Calculated properties

| Compound | Symmetry | Functional | States at the Fermi level per eV per atom of its element (Ir 5d) | States at the Fermi level per eV per atom of its element (Al 3p) |
|---|---|---|---|---|
| orthorhombic intermetallic MgIr3Al2 | Cmmm | r2SCAN | 0.19 | 0.10 |